crystal & symmetry & theory & CIELAB lightness L* & CIELAB a* & color parameter b* & C* (CIELAB color) \\
\hline
La2GaGe & Amm2 & r2SCAN & 75 & 0.00 & -2 & 2 \\
PtGeSb & P21/c & r2SCAN & 78 & -1 & -4 & 4 \\
HfTiMo4 & F-43m & r2SCAN & 84 & -1 & 3 & 3 \\
Y6Rh5Ir & Cmmm & r2SCAN & 73 & 6 & 17 & 18 \\